DFT results

Calculations on Sc6AlFeO2 (Fm-3m) with hybrid DFT (HSE06) yield a computed energy band gap of 0.00 eV. With DFT (PBEsol), we obtain for La2AgAuIn6 (P4mm) (superlattice with a 1 + 1 repeat) a computed energy band gap of 0.00 eV.